Calculated properties

AgCoRhF6 (P312, No. 149), at 600 K; r2SCAN+U; κL 1.1 W/m·K; phonon thermal conductivity of the isotopically pure crystal 1.1 W/m·K; κph with boundary scattering for 100 nm grains 1.0 W/m·K; lattice thermal diffusivity 0.39 mm²/s; volumetric heat capacity at constant volume 2.81 MJ/(m³ K); heat-capacity-weighted phonon–phonon linewidth in per cent of frequency 7.3
Zn2SiSe4 (I-42m, No. 121); DFT (r2SCAN); elastic constant C11 66.4 GPa; elastic constant C12 22.2 GPa; elastic constant C13 37.3 GPa; elastic constant C33 63.9 GPa; elastic constant C44 38.3 GPa; elastic constant C66 27.1 GPa
GaCrV3Se8 (R3m, No. 160); DFT (r2SCAN); rate of change of the band gap with pressure -44.7 meV/GPa; calculated band gap volume deformation potential 2.69 eV; calculated logarithmic volume derivative of the minimum direct bandgap 0.14 eV; fractional change in magnetic moment per fractional change in volume 0.34; bulk modulus B 60.2 GPa
Sc4AgAu2Ga (R-3m, No. 166); DFT (r2SCAN); CIELAB lightness 69; CIE 1976 a* coordinate 3; yellowness (b*) -2; metric chroma C*ab 4
In12Bi3Sb (P4/mmm, No. 123); r2SCAN+rVV10; CIELAB lightness 92; CIE 1976 a* coordinate 2; yellowness (b*) 1; metric chroma C*ab 2
CoIr3 (I4/mmm), (112) surface, ending in CoIr3 over CoIr3; DFT (r2SCAN); atom-projected moment m of the Co atoms closest to the surface 2.16 μ_B
BaZnBiF (P4/nmm, No. 129); r2SCAN+rVV10; Ba 5d contribution to N(EF) in states per eV per Ba atom 0.026; Zn 3d contribution to N(EF) in states per eV per Zn atom 0.005; Bi 6s contribution to N(EF) in states per eV per Bi atom 0.00; Bi 6p contribution to N(EF) in states per eV per Bi atom 0.19; F 2p contribution to N(EF) in states per eV per F atom 0.002
Y4HfN5 (I4, No. 79); DFT (r2SCAN); elastic constant C16 -3.2 GPa
Sc2Pt2In3Ge (Cm, No. 8); DFT (r2SCAN); plasma frequency 3.33 eV; rms Fermi velocity ⟨v_F²⟩^(1/2) 5.91 ×10⁵ m/s; resistivity–mean free path product (ρλ) 27.2 ×10⁻¹⁶ Ω m²; plasma frequency along the direction where it is lowest 2.92 eV; largest principal value of ωp 3.86 eV; ρ0λ along the best axis 21.3 ×10⁻¹⁶ Ω m²
SiO2 (C2221, No. 20), free carriers (electrons); HSE06 + SOC; thermopower S with 1e+18 carriers/cm³ at 300 K -417 μV/K; thermopower S with 1e+19 carriers/cm³ at 300 K -225 μV/K; thermopower S with 1e+20 carriers/cm³ at 300 K -74 μV/K
Cmcm CaSO4(100) on I41/amd ScVO4(100); r2SCAN+rVV10 with HSE06 band edges; band offset VBM(CaSO4) − VBM(ScVO4) -0.485 eV; band offset CBM(CaSO4) − CBM(ScVO4) 3.59 eV
Tl3CuCd2F9 (C2/m, No. 12); DFT (r2SCAN); DOS effective mass md* of the conduction band 3.0 mₑ; 300 K effective density of conduction-band states NC 1.3e+20 cm^-3; splitting between the lowest CB and the next like-spin CB 2.12 eV; energy offset to the CBM of the other spin channel 1.98 eV; hole effective mass mp* 4.5 mₑ; density of states effective mass of holes 3.0 mₑ
HfNBr (Pmmn, No. 59); rVV10; calculated electronic band gap 2.15 eV
NaEu2Te3 (C2/c); r2SCAN+rVV10; electron occupation of the 5d subshell per europium atom 1.6; electron occupation of the 4f subshell per europium atom 6.7; centre of gravity of the occupied Eu 4f states with respect to the Fermi energy -0.43 eV; electron occupation of the 5s subshell per tellurium atom 1.6; centre of gravity of the occupied Te 5s states with respect to the Fermi energy -10.10 eV; electron occupation of the 5p subshell per tellurium atom 4.6
Co3Ga (Fm-3m, No. 225), (100)-oriented surface, outermost layer 2 Co, subsurface CoGa; DFT (r2SCAN); work function 4.19 eV
Ta2TeSe8 (I422, No. 97); r2SCAN+rVV10; bulk modulus B0 30 GPa